Calculated properties

Ba₃SrBr₈ (No. 139) | r2SCAN+rVV10 | shortest Sr–Br bond length: 3.22 Å | shortest Ba–Br bond length: 3.31 Å
Sr₂ScF₇ (No. 14) | DFT (r2SCAN) | shortest Sc–F bond length: 2.04 Å | shortest Sr–F bond length: 2.44 Å
Ta₆RhIr (No. 200) | DFT (r2SCAN) | nearest-neighbour spacing d(Ta–Ta): 2.57 Å | shortest Ta–Ir bond length: 2.87 Å | shortest Ta–Rh bond length: 2.87 Å
CaIn₂I₈ (No. 12) | r2SCAN+rVV10 | shortest In–I bond length: 2.69 Å | shortest Ca–I bond length: 3.12 Å
Cs₃Au₂Br₁₁ (No. 14) | r2SCAN+rVV10 | shortest Au–Br bond length: 2.45 Å | nearest-neighbour spacing d(Br–Br): 2.56 Å | shortest Cs–Br bond length: 3.57 Å
Y₈AuIn₃ (No. 186) | DFT (r2SCAN) | shortest Y–Au bond length: 2.83 Å | shortest Y–In bond length: 3.10 Å | nearest-neighbour spacing d(Y–Y): 3.42 Å
CaPd₆As₄ (No. 187) | DFT (r2SCAN) | shortest Pd–As bond length: 2.46 Å | shortest Ca–As bond length: 3.08 Å
K₂TlNpO₅ (No. 71) | DFT (r2SCAN) | shortest Np–O bond length: 1.95 Å | shortest K–O bond length: 2.65 Å | shortest Tl–O bond length: 3.13 Å
TlNpS₂F (No. 11) | r2SCAN+rVV10 | shortest Np–F bond length: 2.10 Å | shortest Np–S bond length: 2.67 Å | shortest Tl–F bond length: 2.84 Å
BaAuZn2Al (I4mm) | DFT (r2SCAN) | shortest Au–Al bond length: 2.59 Å | shortest Zn–Al bond length: 2.63 Å | shortest Ba–Zn bond length: 3.47 Å
Ta₂Ru₂SbAs (No. 6) | DFT (r2SCAN) | shortest Ta–Ru bond length: 2.54 Å | shortest Ru–As bond length: 2.57 Å | shortest Ru–Sb bond length: 2.63 Å
cesium hexabromouranate(V) (No. 166) | r2SCAN+U | shortest U–Br bond length: 2.69 Å | shortest Cs–Br bond length: 4.23 Å
Ba3AgBiO6 (R-3c) | DFT (r2SCAN) | shortest Bi–O bond length: 2.13 Å | shortest Ag–O bond length: 2.55 Å | shortest Ba–O bond length: 2.66 Å
La₂Ni₄InGe₃ (No. 115) | DFT (r2SCAN) | shortest Ni–Ge bond length: 2.38 Å | shortest Ni–In bond length: 2.54 Å | shortest La–Ni bond length: 3.17 Å
YbMo2Al4 (I4/mmm) | DFT (r2SCAN) | nearest-neighbour spacing d(Al–Al): 2.62 Å | nearest-neighbour spacing d(Mo–Mo): 2.65 Å | shortest Yb–Al bond length: 2.90 Å
La₃NiZn₂ (No. 62) | DFT (r2SCAN) | shortest Ni–Zn bond length: 2.52 Å | shortest La–Ni bond length: 2.72 Å | shortest La–Zn bond length: 3.07 Å
nickel aluminate (No. 8) | r2SCAN+U | shortest Al–O bond length: 1.77 Å | shortest Ni–O bond length: 1.93 Å
CoAuO₂ (No. 194) | r2SCAN+U | shortest Co–O bond length: 1.92 Å | shortest Au–O bond length: 2.09 Å
Y₃Ga₂Al (No. 62) | DFT (r2SCAN) | shortest Ga–Al bond length: 2.58 Å | shortest Y–Al bond length: 2.98 Å | shortest Y–Ga bond length: 2.98 Å
SrCo2GeP (I4mm) | DFT (r2SCAN) | shortest Co–P bond length: 2.17 Å | shortest Co–Ge bond length: 2.32 Å | shortest Sr–P bond length: 3.19 Å
V₆NiSi (No. 200) | DFT (r2SCAN) | nearest-neighbour spacing d(V–V): 2.31 Å | shortest V–Ni bond length: 2.60 Å | shortest V–Si bond length: 2.61 Å
Y₂Rh₃Ga (No. 166) | DFT (r2SCAN) | shortest Rh–Ga bond length: 2.54 Å | shortest Y–Rh bond length: 2.89 Å
FrAuI₃ (No. 139) | r2SCAN+rVV10 | shortest Au–I bond length: 2.62 Å | shortest Fr–I bond length: 4.14 Å
Na2Ba2SrAl4F20 (P21/c) | DFT (r2SCAN) | shortest Al–F bond length: 1.77 Å | shortest Na–F bond length: 2.15 Å | shortest Sr–F bond length: 2.49 Å | shortest Ba–F bond length: 2.68 Å